Computed values

r2SCAN+rVV10 predicts that CsAg2ICl2 (P21/m) has a unit cell volume of 373.1 Å³ and a number of atoms in the cell of 12. PBEsol+D3 gives silver gallium diselenide (AgGaSe2) (P4_2/m) a unit cell volume of 222.2 Å³ and a number of atoms in the cell of 8. PBEsol gives Na3Li2I5 (Imm2) a cell volume V (20 atoms) of 659.0 Å³ and a volume per atom of 32.95 Å³. PBE gives Zr2Nb3Fe (P6_3/mmc) a unit-cell volume (12 atoms) of 226.2 Å³ and a volume per atom of 18.85 Å³. optB88-vdW gives CsZnP (P-6m2) a cell volume V (Z = 1) of 84.65 Å³. PBEsol predicts that MgCd3S2Se2 (Cm) has a cell volume of 414.2 Å³ and a number of formula units Z of 2. mBEEF predicts that TiPdB (P-3m1) has a unit cell volume (6 atoms) of 72.34 Å³. r2SCAN gives MgTa2O6 (P321) a cell volume of 297.0 Å³ and a number of formula units Z of 3. PBEsol gives Ta8AlGaGe2 (P422) a conventional cell volume of 198.5 Å³ and a number of formula units Z of 1. PBEsol+U predicts that SrLa3Mg4 (P4/mmm) has a volume of the unit cell (Z = 1) of 248.0 Å³. HSE06 predicts that Hf2TiRu3Fe3Ge3 (Imm2) has a conventional cell volume (Z = 2) of 328.2 Å³. r2SCAN predicts that CsRu(SO4)2 (R-3) has a cell volume (hexagonal axes, 36 atoms) of 541.1 Å³.